Simulation summary

r²SCAN+rVV10 run on La₈AsP₃Te₄ [R3̄m] finished: band centre from the Fermi level (filled shells, As 4p) = -2.54 eV, electrons per atom (filled shells, P 3p) = 3.8, band centre from the Fermi level (filled shells, P 3p) = -2.62 eV, electrons per atom (filled shells, Te 5s) = 1.6, band centre from the Fermi level (filled shells, Te 5s) = -11.81 eV, electrons per atom (filled shells, Te 5p) = 4.4